First-principles data

r2SCAN shifted to the HSE06 gap predicts that AgAsS (Pnma, #62) has a calculated E_onset − Eg of 0.24 eV, an α_direct at λ = 589 nm of 14 per μm and a photovoltaic efficiency limit of a 0.5 μm film from direct optical transitions of 16.2 %.